| compound | space group | system | functional | remark | result |
|---|---|---|---|---|---|
| rhombohedral CaPd(BO₃)₂ | R3̄, rhombohedral | - | r2SCAN | - | rms vibrational amplitude of oxygen in the c direction at 298 K 0.095 Å; square root of the mean-square displacement (MSD) of O along an axis normal to c at 298 K 0.073 Å |
| tetragonal Ca₂Rh₅Ga₂Sb | P4/mbm, tetragonal | - | r2SCAN | - | volume 17.0 Å3/atom |
| orthorhombic Zr₂GaAl₅ | Pbam, orthorhombic | - | r2SCAN | metallic, and in good metals electrons carry most of the heat | B/G ratio 1.61; longitudinal speed of sound 6.54 km/s; shear sound velocity 3.81 km/s; Debye-averaged speed of sound 4.23 km/s; θD 490 K; minimum lattice thermal conductivity 1.2 W/mK |
| cubic Sc₃ZrP₃ | P2₁3, cubic | - | r2SCAN | - | imaginary part of the interband dielectric function at 0.5 eV 88; imaginary part of the interband dielectric function at 0.75 eV 40; imaginary part of the interband dielectric function at 1 eV 23; imaginary part of the interband dielectric function at 1.25 eV 23; imaginary part of the interband dielectric function at 1.5 eV 20; imaginary part of the interband dielectric function at 2 eV 12 |
| rhombohedral La₆WO₁₂ | R3̄, rhombohedral | - | rev-vdW-DF2 | - | theoretical Eg^dir 3.354 eV |
| monoclinic HfTeSe₄ | C2/m, monoclinic | - | r²SCAN+rVV10 | - | Hf–Se nearest-neighbor distance 2.69 Å; Te–Se nearest-neighbor distance 2.78 Å |
| hexagonal CoRu₃ | P6̄m2, hexagonal | - | r2SCAN | metallic, and in good metals electrons carry most of the heat | carrier thermal conductivity LσT at 300 K calculated with PBEsol 75 W/mK; B/G ratio 1.80; longitudinal speed of sound 6.60 km/s; shear sound velocity 3.73 km/s; Debye-averaged speed of sound 4.14 km/s; θD 526 K; minimum lattice thermal conductivity 1.4 W/mK |
| tetragonal Ba₄In₂Te₂Se₅ | P4/mbm, tetragonal | - | r2SCAN | - | shear elastic modulus 16 GPa; Young's modulus of elasticity 40 GPa |
| tetragonal BaCu₂As₂ | P4/mmm, tetragonal | - | r2SCAN | - | plasma energy 4.54 eV; √⟨v_F²⟩ 6.52 ×10⁵ m/s; product of resistivity and mean free path 16.8 ×10⁻¹⁶ Ω m²; lowest plasma frequency ωp 4.10 eV; largest principal value of ωp 4.74 eV; electrical resistivity times electron mean free path (ρ·λ) for transport along the best axis 15.4 ×10⁻¹⁶ Ω m² |
| trigonal LaGeTaO₆ | P3̄1c, trigonal | - | DD-r²SCANH | - | theoretical Eg^dir 6.361 eV |
| HfZrO4 | Pc | W on Hf's site, an ordered alloy | PBE0 | some electrons of W_Hf(-3) may be the host's own; some electrons of W_Hf(-4) may be the host's own | (3−/4−) thermodynamic transition level above the valence band edge 5.76 eV |
| Ta6NbAl | Pm-3 | - | r2SCAN | - | K0 192 GPa |
| Sr5TeSe4 | I4/m | - | r²SCAN+rVV10 and r²SCAN | - | vibrational frequency with the highest IR intensity 150 cm⁻¹; band strength A of the most intense IR absorption 547 km/mol; total integrated IR intensity 1878 km/mol; highest LO frequency of the IR-active modes 200 cm⁻¹ |
| hexagonal MoRuP₂ | P6₃/mmc, hexagonal | - | r2SCAN | - | reflectance (λ = 450 nm) 48 %; reflectance (λ = 550 nm) 50 %; reflectance (λ = 633 nm) 50 %; reflectance (λ = 650 nm) 51 % |
| tetragonal LiIn₂AsS₂ | I4̄m2, tetragonal | - | PET-MAD-S 1.6+D3(BJ) (machine-learned potential) | - | min. optical phonon freq. at Γ (imag. as negative) 56.02 cm⁻¹ |
| tetragonal Sr₂Rh₃PtAs₄ | P4̄m2, tetragonal | - | r2SCAN | - | crystallographic density Dx 8.52 g/cm^3 |
| FeSb2O6 | P-31c | - | LDA | - | mean density of states in a window of roughly ±0.4 eV centred on EF 0.346 states/eV per atom; spin polarization P close to the Fermi level -83.12 %; highest spin moment of any atom 3.584 μB |
| tetragonal BaIn₄ | I4/mmm, tetragonal | - | r2SCAN | - | average Ba Bader charge 1.27 e; average In Bader charge -0.32 e |
| tetragonal Rb₂HgSeBr₆ | I4/mmm, tetragonal | - | r²SCAN+rVV10 | - | volume 35.0 Å3/atom |
| La6As5P | C2/m | - | r²SCAN+rVV10 | - | ΔHf -1.83 eV/atom |
| orthorhombic K(NH₃)₂NH₂ | C222₁, orthorhombic | - | r2SCAN | signs depend on the cell's orientation | second-order NLO tensor element d14 0.10 pm/V |
| LiH2AsO4 | Pna21 | electrons | r²SCAN with spin–orbit coupling | - | peak τ-scaled power factor σS²/τ at 300 K 3.2 ×10¹⁰ W/(m K² s); peak τ-scaled power factor σS²/τ at 600 K 8.7 ×10¹⁰ W/(m K² s); peak τ-scaled power factor σS²/τ at 900 K 16 ×10¹⁰ W/(m K² s) |
| La2GaSn | P21/m | - | r2SCAN | - | plasma energy 2.51 eV; √⟨v_F²⟩ 4.15 ×10⁵ m/s; product of resistivity and mean free path 35.1 ×10⁻¹⁶ Ω m²; lowest plasma frequency ωp 1.68 eV; largest principal value of ωp 3.54 eV; electrical resistivity times electron mean free path (ρ·λ) for transport along the best axis 17.9 ×10⁻¹⁶ Ω m² |
| monoclinic Ta₆CoRu₅ | C2/m, monoclinic | - | r2SCAN | - | orbital-resolved DOS at EF for Ta 5d (eV⁻¹ per Ta atom) 0.55; orbital-resolved DOS at EF for Co 3d (eV⁻¹ per Co atom) 0.30; orbital-resolved DOS at EF for Ru 4d (eV⁻¹ per Ru atom) 0.37 |